Simulation summary

Q: What does hybrid DFT (HSE06) give for PdCu3 (I4/mmm)?
A: The volume of the unit cell (Z = 2) is 102.5 Å³.

Q: What does DFT (r2SCAN) give for NaGaTe2 (I4/mcm)?
A: The volume of the unit cell is 466.1 Å³, the number of atoms in the cell is 16 and the volume per atom is 29.13 Å³.

Task: estimate the DFT (PBEsol) result for MgZnO2 (Cm).
Answer: volume of the unit cell 189.6 Å³ and number of atoms in the cell 16

Task: estimate the DFT (r2SCAN) result for Ca2PtRhO6 (C2/m).
Answer: volume of the unit cell (Z = 2) 225.0 Å³